Computed values

At the mBEEF level, WRu2Pt in No. 38 ((001)-plane biaxial strain: -3%, cell clamped out of plane) shows a mean density of states in a window of roughly ±0.2 eV centred on EF of 0.622 states/eV per atom, a total energy per atom referenced to zero strain of 65.51 meV atom⁻¹ and an average in-plane stress (tensile positive) of -26.26 GPa.
At the HSE06 level, ScCo4Sn2Ge4(001) in No. 121 (8.3 Å thin film) shows a mean density of states in a window of roughly ±0.2 eV centred on EF of 0.236 states/eV per atom.
According to N12, MnFeGe2 in No. 123 (under biaxial strain of -2.25% in the (100) plane) (remark: doubtful: the cell isn't fully relaxed) has a mean density of states in a window of roughly ±0.2 eV centred on EF of 0.750 states/eV per atom, an avg. Fermi velocity vF of 2.946 10⁵ m/s, a spin polarization around the Fermi energy of -34.13 %, a maximum local spin moment of 0.604 μ_B, a total energy per atom referenced to zero strain of 15.06 meV atom⁻¹ and an average in-plane stress (tensile positive) of -8.950 GPa.
At the LDA level, ZrPdIn2 in No. 63 shows a mean density of states in a window of roughly ±0.2 eV centred on EF of 0.605 states/eV per atom.
At the LDA level, GaAlNAs in P3m1 shows a mean density of states in a window of roughly ±0.2 eV centred on EF of 0.072 states/eV per atom.
According to HISS, Rh3In in No. 221 has a mean density of states in a window of roughly ±0.2 eV centred on EF of 0.573 states/eV per atom and an avg. Fermi velocity vF of 5.337 10⁵ m/s.
At the HSE12+SOC level, Ag5Zn4Al in No. 123 shows a mean density of states in a window of roughly ±0.2 eV centred on EF of 0.201 states/eV per atom.
At the r2SCAN+rVV10 level, CaZrCu2 in No. 123 shows a mean density of states in a window of roughly ±0.2 eV centred on EF of 0.881 states/eV per atom.
According to vdW-DF-cx, Au2Cu3In in P-6m2 has a mean density of states in a window of roughly ±0.2 eV centred on EF of 0.281 states/eV per atom.
According to SCAN, Au4In3Sn2Sb in No. 156 has a mean density of states in a window of roughly ±0.2 eV centred on EF of 0.329 states/eV per atom.
At the r2SCAN+SOC level, La3Te2S in No. 164 shows a mean density of states in a window of roughly ±0.2 eV centred on EF of 0.661 states/eV per atom.
At the SOGGA level, a (110) surface slab of CrMnIrSi (about 8 Å thick, with niobium in place of the outermost chromium) (remark: doubtful) shows a mean density of states in a window of roughly ±0.2 eV centred on EF of 0.759 states/eV per atom, a spin polarization around the Fermi energy of 7.12 % and a maximum local spin moment of 2.821 μ_B.